DFT results

Cl$_8$Ga$_2$SrU (space group P2/m) by r2SCAN+rVV10 => volume of the conventional unit cell (12 atoms) 369.2 Å³, volume per atom 30.77 Å³
Y$_3$BiO$_2$S$_4$ (space group Cm) by SevenNet-0 (machine-learned potential) => cell volume 404.3 Å³, number of atoms in the cell 20, volume per atom 20.21 Å³
Li$_3$LuBi$_2$ (space group P$\bar{3}$m1) by PBEsol => cell volume V (6 atoms) 128.4 Å³
IrO$_8$Pt$_2$Ru (space group Immm) by SevenNet-l3i5 (machine-learned potential) => unit-cell volume (24 atoms) 269.6 Å³, volume per atom 11.23 Å³
calomel (HgCl) by HSEsol => volume of the unit cell 219.4 Å³, number of atoms in the cell 8, volume per atom 27.43 Å³
In6P3As2Sb (space group P-4m2) by r²SCAN => cell volume V (Z = 1) 337.2 Å³
TiMoGeSi$_3$ (space group P4mm) by r²SCAN => volume of the unit cell 84.72 Å³, number of formula units Z 1, volume per atom 14.12 Å³
Ga$_3$NO$_3$ (space group R$\bar{3}$m) by CHGNet 0.3.0 (machine-learned potential) => conventional cell volume (hexagonal axes) 447.0 Å³, number of formula units Z 6
MgAg$_3$ (space group P6$_3$/mmc) by EAM (force field) => cell volume 146.3 Å³, number of formula units Z 2
distorted antiperovskite Ca$_3$AsN by r²SCAN => unit cell volume (Z = 4) 426.6 Å³
CrTiMoN3 (space group P3m1) by MACE-MPA-0 (machine-learned potential) => volume of the conventional unit cell 56.43 Å³, number of formula units Z 1, volume per atom 9.406 Å³
ScSbSTe$_2$ (space group Imm2) by PBEsol => cell volume V (20 atoms) 569.5 Å³, volume per atom 28.47 Å³
Pd$_3$Ag (space group I4/mmm) by HISS => unit cell volume 124.8 Å³, number of atoms in the cell 8, volume per atom 15.59 Å³
Cd$_2$AsI (space group I$\bar{4}$2d) by HISS => cell volume V 540.0 Å³, number of atoms in the cell 16
Sn$_2$PbSi (space group R3m) by PBEsol => cell volume (hexagonal axes) 387.7 Å³, number of formula units Z 3
HBr phase III (space group Cmc2$_1$) by rVV10 => unit cell volume (8 atoms) 171.4 Å³
Al3P2As (space group Imm2) by PBE => volume of the unit cell 261.2 Å³, number of formula units Z 2
Y$_3$AlP$_4$ (space group Pm$\bar{3}$m) by PBEsol => conventional cell volume (8 atoms) 168.1 Å³
Sr$_2$MgIn$_3$ (space group Cm) by HSE06 => cell volume V (12 atoms) 363.6 Å³
Fe (space group Fm$\bar{3}$m) by PET-MAD-S 1.6 (machine-learned potential) => unit cell volume (4 atoms) 39.26 Å³
Pd5InP (space group P4/mmm) by r²SCAN => unit-cell volume 108.5 Å³, number of atoms in the cell 7
Co3NiSi4 (space group R3) by MACE-MPA-0 (machine-learned potential) => unit cell volume (hexagonal axes, Z = 3) 259.6 Å³, volume per atom 10.81 Å³
TiSi$_3$O$_8$ (space group P$\bar{4}$) by r²SCAN => unit cell volume (Z = 1) 201.8 Å³
SSeTa$_2$Te$_6$W$_2$ (space group Pm) by MACE-MPA-0 (machine-learned potential) => cell volume V (12 atoms) 320.4 Å³
ZnHfN$_2$ (space group P3m1) by r2SCAN+rVV10 => unit cell volume 47.84 Å³, number of formula units Z 1
Mo3Sb7 (space group Im-3m) by r²SCAN => conventional cell volume (Z = 4) 890.4 Å³, volume per atom 22.26 Å³
Sn$_2$GeSi (space group P3m1) by WC => unit cell volume 110.6 Å³, number of formula units Z 1
SrZrO$_3$ (space group R$\bar{3}$) by r²SCAN => unit cell volume (hexagonal axes) 449.4 Å³, number of atoms in the cell 30
Cd$_2$GaBiO$_6$ (space group R3) by MACE-MPA-0 (machine-learned potential) => volume of the conventional unit cell (hexagonal axes) 384.2 Å³, number of atoms in the cell 30
WNi$_2$Cu (space group Fm$\bar{3}$m) by PET-OMat-S (machine-learned potential) => volume of the conventional unit cell 196.3 Å³, number of formula units Z 4, volume per atom 12.27 Å³
Sn$_4$SiGe$_5$ (space group R3m) by GFN1-xTB (tight binding) => conventional cell volume (hexagonal axes, 30 atoms) 816.4 Å³
Ba$_2$LuBiO$_6$ (space group C2/m) by PBE => unit cell volume 318.6 Å³, number of formula units Z 2